First-principles data

| crystal | space group | system | measured | method | remark | calculated energy gap [eV] |
|---|---|---|---|---|---|---|
| TaNiB | Cmcm, orthorhombic | - | - | r2SCAN meta-GGA | - | 0.00 |
| DyMoB4 | Pbam | - | - | HSE06 hybrid DFT | 4f levels left out | 0.48 |
| C13H12O4 | P21, monoclinic | - | - | r2SCAN+rVV10 | - | 2.92 |
| TiCrRhAl | F-43m, cubic | - | - | HSE06 hybrid DFT | - | 0.00 |
| Cs2H2F | C2/m, monoclinic | - | - | HSE06 hybrid DFT | - | 3.29 |
| Fe4AlGe2Si4 | I4/mmm, tetragonal | spin polarization neglected | - | r2SCAN meta-GGA | - | 0.00 |
| MgTe | P42/mnm, tetragonal | - | MgTe (phase not stated): band gap = 3.49 eV | HSE06 hybrid DFT | - | 3.32 |
| Rh4As4SeS3 | R3, rhombohedral | - | - | DFT-LDA | - | 1.06 |
| CoIr2Sn3 | Amm2, orthorhombic | - | - | r2SCAN meta-GGA | - | 0.00 |
| Ni2Pt7 | P-31m, trigonal | - | - | HSE06 hybrid DFT | - | 0.00 |
| Ag2Cr2O7 | P-1 | - | - | HSE06 hybrid DFT | - | 2.49 |
| Na2Ti3O7 | P21/m, monoclinic | at the r2SCAN geometry | optical gap = 3.7 eV (pristine, undoped, UV-vis diffuse reflectance) | mBJ | - | 4.02 |